* Ge4Rh2Sc3 (C2/m): r2SCAN interband ε2 (0.5 eV) 56, interband ε2 (0.75 eV) 41, interband ε2 (1 eV) 29, interband ε2 (1.25 eV) 28, interband ε2 (1.5 eV) 22, interband ε2 (2 eV) 20
* Zr5Cu4Al (P4/mmm): r2SCAN colour CIELAB (L*) 77, colour CIELAB (a*) 0.00, colour CIELAB (b*) 4, colour CIELAB (C*) 4